formula  space group  system  theory  remark  result  measured
Ni₅PdPt₆  Immm  -  r²SCAN  -  sizes of spin moments (with spin-orbit coupling, Ni) 0.94 μB; sizes of spin moments (with spin-orbit coupling, Pd) 0.21 μB; sizes of spin moments (with spin-orbit coupling, Pt) 0.36 μB; net spin moment (with spin-orbit coupling) 6.62 μB per formula unit  -
clinoenstatite (magnesium metasilicate)  P2₁/c  point defect Oᵢ  r²SCAN with HSE06 band edges  further charges may be stable  zero phonon line (electron capture at charge -1) 3.50 eV; emission width at 300 K (electron capture at charge -1) 0.90 eV  -
In₂Pb₃S₃Te₃  R3m  -  HSE06  -  computed band gap 0.00 eV  -
SrFe₂O₄  P2₁/c  -  HSE06  -  sizes of the largest moments within atomic spheres (Fe) 3.73 μB  -
tetragonal barium peroxide  -  -  r²SCAN  -  band edge's slope at 300 K (valence edge at a fixed lattice) 0.29 meV/K; band edge's zero point shift (valence edge at a fixed lattice) 298 meV; band edge's shift at 300 K (valence edge at a fixed lattice) 338 meV  -
protactinium monocarbide  Fm3̄m  -  r²SCAN  -  shear modulus 85 GPa; Young's modulus 220 GPa  -
CuInTi₄Se₈  R3m  -  r²SCAN  -  mean electron effective mass 6.70 electron masses  -
HgZnSe2  Pna21  -  Boltzmann equation in r²SCAN+rVV10  -  share of the lattice thermal conductivity that is tunnelling between modes at 300 K by the Boltzmann equation in r2SCAN 15.61 %; ratio of the best direction's lattice thermal conductivity to the worst's at 300 K by the Boltzmann equation in r2SCAN 1.07; lattice thermal conductivity in its worst direction at 300 K by the Boltzmann equation in r2SCAN 0.73 W/(m K); mean width of the phonons, as a share of their frequency, at 300 K by the Boltzmann equation in r2SCAN 5.29 %; mean lattice thermal conductivity in r2SCAN with dispersion forces at 300 K 0.76 W/(m K)  -
TiNb2Au  P4/mmm  -  r²SCAN  -  volume 17.3 Å³ per atom  -
Bi₆MgO₇(PO₄)₂  C2  -  r²SCAN  -  elastic constant (C11) 102 GPa; elastic constant (C12) 27.5 GPa; elastic constant (C13) 35.9 GPa; elastic constant (C22) 107 GPa; elastic constant (C23) 28.1 GPa; elastic constant (C33) 110 GPa  -
LiCr₂IO₆  R3  -  HSE06  -  computed band gap 2.85 eV  -
La₅Sc₄Ge₄  I4/m  -  r²SCAN  -  electrons per atom (filled shells, Ge 4s) 1.4; band centre from the Fermi level (filled shells, Ge 4s) -8.14 eV; electrons per atom (filled shells, Ge 4p) 3.2; band centre from the Fermi level (filled shells, Ge 4p) -1.95 eV  -
PdPtAl₄  P4/mmm  spin-orbit: if heavy  the Boltzmann equation for a metal (on r²SCAN's electron-phonon coupling, with PBEsol's spin-orbit correction)  -  phonon-limited resistivity at 300 K in r2SCAN, with any correction for spin-orbit coupling 8.58 μΩ cm; phonon-limited resistivity at 300 K along the best direction in r2SCAN, with any correction for spin-orbit coupling 8.18 μΩ cm; ratio of the highest to the lowest resistivity by direction in r2SCAN, with any correction for spin-orbit coupling 1.16; mean free path of electrons at 300 K in r2SCAN, with any correction for spin-orbit coupling 11.2 nm; Drude lifetime of the electrons at 300 K in r2SCAN, with any correction for spin-orbit coupling 10.3 fs; resistivity at 300 K of a square wire 8 nm wide in r2SCAN, with any correction for spin-orbit coupling 18.3 μΩ cm  -
CsAuSe₃  C2/c  -  HSE06 + spin-orbit coupling  -  undoped conductivity over relaxation time (900 K) 0.00013 ×10¹⁸ per Ω m s  -
Fd-3m HfMo2(110) on R3c BiAlO3(11-20)  -  -  r²SCAN+rVV10 with HSE06 band edges  this method failed a lab check: a barrier's change between two metals on one substrate  hole barrier 3.05 eV  -
potassium strontium vanadate  P2₁2₁2₁  -  r²SCAN  -  rms displacement at 298 K (K, a) 0.122 Å; rms displacement at 298 K (K, b) 0.104 Å; rms displacement at 298 K (K, c) 0.125 Å; rms displacement at 298 K (Sr, a) 0.094 Å; rms displacement at 298 K (Sr, b) 0.086 Å; rms displacement at 298 K (Sr, c) 0.087 Å  -
Hf5NiSn3  P63/mcm  (0001) surface, ending in half a plane of Hf2Ni over Hf3Sn3  r²SCAN  -  work function 3.50 eV  -
amorphous Si₈₆N₁₄ (at.%, 2.344 g/cm3)  -  -  r²SCAN+rVV10  a learned potential made the glass; this method failed its lab check; its conductivities tend to be low  Allen-Feldman thermal conductivity at 300 K 0.765 W/(m K); thermal diffusivity at 300 K 0.449 mm²/s  -
NbCrGe  P6̄2m  NSP calculation  r²SCAN  -  formation energy -0.22 eV per atom  -
Sr₂₉Ac₂O₃₂  C2/m  elements: metals  r²SCAN  -  energy of the cheapest swap of two unlike atoms -0.02 eV  -
Al (100)/CuInSe₂ (110) contact, coincidence cell 2  -  -  r²SCAN+rVV10 with HSE06 band edges  this method failed a lab check: a barrier's change between two metals on one substrate  electron barrier -0.200 eV; hole barrier 0.941 eV  Al on CuInSe2 (chalcopyrite): Schottky barrier for holes 0.48 eV (1.1e+19 carriers per cm³, 298 K, as-deposited polycrystalline electrodeposited film, Cu/In 1.01, ideality factor much greater than one, I-V)
tantalum metal  Im3̄m  -  AM05  doubtful: it includes the strain energy of another functional's geometry  energy relative to the Pm-3n structure -39.59 meV/atom  -
Sr₃InSn₃  C2/m  -  r²SCAN  -  field gradient Vzz (In) 2.10 ×10²¹ V/m²; field gradient's asymmetry (In) 0.88; quadrupole coupling size (In) 39.2 MHz; highest NQR line (In) 6.10 MHz  -
Y₃Fe₂Si₄  Amm2  -  r²SCAN  -  volume 18.4 Å³ per atom  -